Q: What does PET-MAD-S 1.6 (machine-learned potential) give for Zr6C5 (C2/m)?
A: The cell volume is 317.2 Å³ and the number of atoms in the cell is 22.

Q: What does r2SCAN give for MgZnCd2Te4 (Amm2)?
A: The cell volume is 530.1 Å³ and the number of formula units Z is 2.

Task: estimate the PET-MAD-S 1.6 (machine-learned potential) result for Ga3YN4 (P-43m).
Answer: cell volume 103.3 Å³, number of formula units Z 1 and volume per atom 12.92 Å³

Task: estimate the HSE06 result for ordered Hf$_{0.25}$Zr$_{0.75}$MnRhGe (P$\bar{4}$3m).
Answer: cell volume (16 atoms) 232.6 Å³ and volume per atom 14.54 Å³

Task: estimate the r2SCAN result for YbAu2 (Fd-3m).
Answer: cell volume (Z = 8) 489.4 Å³ and volume per atom 20.39 Å³

Q: What does r2SCAN give for AlIr$_{7}$ (Immm)?
A: The cell volume is 225.6 Å³ and the number of atoms in the cell is 16.

Task: estimate the r2SCAN+U result for MnCO3 (R32).
Answer: cell volume (hexagonal axes, 15 atoms) 158.7 Å³ and volume per atom 10.58 Å³

Q: What does PBEsol give for Cd$_{2}$MgSe$_{2}$Te (Imm2)?
A: The cell volume is 354.1 Å³, the number of atoms in the cell is 12 and the volume per atom is 29.51 Å³.

Q: What does LAK give for B2 AlNi (Pm$\bar{3}$m)?
A: The cell volume (Z = 1) is 24.07 Å³.

Q: What does rev-vdW-DF2 give for C$_{3}$Pb$_{2}$Si$_{3}$Sn$_{2}$ (R3m)?
A: The cell volume (hexagonal axes, Z = 3) is 547.9 Å³.

Task: estimate the r2SCAN result for Ag$_{5}$Au (Pmmm).
Answer: cell volume (Z = 1) 103.8 Å³

Q: What does HSE06 give for MAX-phase CGaMo$_{2}$?
A: The cell volume (8 atoms) is 104.4 Å³ and the volume per atom is 13.05 Å³.